Q: What does a learned potential give for glassy MgSiOxNy (Mg:Si = 55:45, O:N = 78:22)?
A: The dens. is 2.798 g/cm³, the atomic density (N) is 83.863 atoms/nm³ and the average cation coordination is 4.450.

Task: estimate the r2SCAN with HSE06 band edges result for the F_O defect in rhombohedral Pb₂ZrTiO₆ (R3m, no. 160) (on the 9b lattice site at 0.17, 0.83, 0.29) (remark: further charges may be stable).
Answer: zero-phonon line energy E_ZPL for capture of a hole by the defect with charge 0 3.26 eV, Franck-Condon shift d_FC for capture of a hole by a center of charge 0 0.80 eV, average phonon energy for hole capture in charge state 0 79 meV, classical nonradiative hole-trapping barrier (defect charge 0 before capture) 1.87 eV, free-to-bound emission peak (radiative hole capture, initial q = 0) 2.45 eV and spectral width of the emission at T = 300 K (h⁺ capture, initial q = 0) 0.62 eV

Task: estimate the HSE06 result for monoclinic Nb₄Cu (C2/m, no. 12).
Answer: lowest zone-centre optic mode frequency (negative when imaginary) 81.53 cm^-1

Task: estimate the r2SCAN+rVV10 result for P3221 SiO2(10-10) on R-3 MgTiO3(01-12).
Answer: shortest interatomic distance across the interface 1.62 angstrom

Q: What does r2SCAN+U and HSE06 give for CdVO3 (Pnma)?
A: The static ε_r is 9.5.

Q: What does HSE06 give for TlPdInF6 (C2)?
A: The calculated energy gap is 3.48 eV.

Task: estimate the PBEsol result for tetragonal K₂MgSnSe₄ (I4̄, no. 82) (remark: doubtful: the cell is unstable against strain in DFT).
Answer: c11 52.33 GPa, c12 17.94 GPa, c13 15.16 GPa, c33 17.98 GPa and c44 8.36 GPa

Q: What does r2SCAN+U give for monoclinic CuMo₂O₇ (P2/c, no. 13)?
A: The net magnetic moment μ is 0.00 μ_B/atom.

Task: estimate the r2SCAN result for CuPO4 (P21/c).
Answer: effective hole mass parallel to b 1.9 m_e, m_h* (17° from a*) 2.8 m_e and effective mass of holes at 17° to the c-axis 5.4 m_e

Task: estimate the r2SCAN result for tetragonal CuIn₂PS₂ (I4̄m2, no. 119).
Answer: calculated lowest direct bandgap 0.22 eV

Q: What does r2SCAN + spin-orbit coupling give for Ba2HfTe2S2 (I4/mmm) (remark: The undoped crystal's own electrons and holes change the coefficient by 10 μV/K or more up to 10¹⁸ per cm³ at 300 K, up to 10¹⁹ at 600 K and up to 10²⁰ at 900 K, and the second set's often at heavier doping and lower temperature too. Those values, of which some even have their sign reversed, hang on the gap, and on giving electrons and holes the same relaxation time. r2SCAN usually makes a gap too narrow. HSE06 gives these bands a gap of 0.56 eV)?
A: The intrinsic carrier conc. (T = 300 K) is 8.8e+16 cm^-3, the intrinsic carrier conc. (T = 600 K) is 2.8e+18 cm^-3 and the intrinsic carrier conc. (T = 900 K) is 1.2e+19 cm^-3.

Task: estimate the r2SCAN+rVV10 result for amorphous Ge35Sb15S50 (remark: a learned potential made the glass).
Answer: ε_∞ 9.54 and static relative permittivity 18.0

Task: estimate the r2SCAN+rVV10 with HSE06 band edges result for the ZnSnAs₂ (100) [I4̄2d]/Al₂O₃ (100) [C2/m] interface.
Answer: valence band offset ΔE_v (positive if lower in the substrate) 3.93 eV and conduction band offset ΔE_c (positive if lower in the substrate) -2.06 eV

Q: What does r2SCAN give for tetragonal Rb₂Al₂PbSn (P4mm, no. 99) (applied [110]–[001] shear of +2.25%)?
A: The average nearest-neighbor distance is 3.108 angstrom, the minimum distance from Al to its nearest neighbors is 2.851 angstrom and the distance from Al to its farthest first-shell neighbor is 2.916 angstrom.

Q: What does r2SCAN and r2SCAN+rVV10 give for BaAg2SiSe4 (I-42m) (remark: has imaginary modes)?
A: The highest polar LO phonon frequency is 428 cm^-1.

Q: What does PBEsol give for cubic Ba₂MnReO₆ (Fm3̄m, no. 225)?
A: The minority-spin electron-phonon coupling constant λ is 0.55 and the minority-spin transport electron-phonon coupling constant is 0.60.

Task: estimate the r2SCAN+rVV10 with dielectric-dependent hybrid r2SCAN band edges result for I-42d MgGeP2(110) on I-42d CdSiAs2(110), fit 2 (remark: this method missed its lab check).
Answer: valence band offset ΔE_v (positive if lower in the substrate) -0.54 eV and conduction band offset ΔE_c (positive if lower in the substrate) 0.19 eV

Task: estimate the PBE0 result for S on O's site next to interstitial Li in β-Ga2O3 (C2/m) (remark: S_O–Li_i(+5) may not be converged; S_O(+4) may not be converged; the host may rearrange around S_O(+4)).
Answer: pair binding energy for S_O⁺⁴ + Liᵢ⁺¹ → (S_O–Liᵢ)⁺⁵ (positive = bound) -1.05 eV

Task: estimate the r2SCAN result for Y6NiSe5 (C2/m).
Answer: worst-axis resistivity scaling figure of merit ρ_0 × λ 86.6 ×10⁻¹⁶ Ω m²

Task: estimate the r2SCAN+rVV10 result for NiAl(110) on TaN-ended TaN(10−11) (tungsten carbide structure).
Answer: work of interfacial separation per unit area 2.73 J/m2, adhesion energy W_ad (capped at twice the metal's surface energy) 2.73 J/m2, Young–Dupré contact angle 68.4 deg and interfacial separation 2.17 angstrom

Task: estimate the HSEsol result for monoclinic MgTl₂SiTeSe₃ (Cm, no. 8).
Answer: calculated energy gap 1.15 eV

Task: estimate the HSE06 result for hexagonal Pb₈SSe₇ (P6̄m2, no. 187).
Answer: ΔH_f -0.51 eV per atom

Experimentally, GeSe (Pnma) has a formation enthalpy of -50.3 kJ/mol, or -0.261 eV/atom (298.15 K, fluorine combustion calorimetry).
Q: What does rev-vdW-DF2 give for orthorhombic GeSe (Cmcm, no. 63)?
A: The ΔH_f is -0.22 eV per atom.

Task: estimate the r2SCAN result for MnCuAuGa (F-43m).
Answer: N(E_F) with SOC 0.33 per eV per atom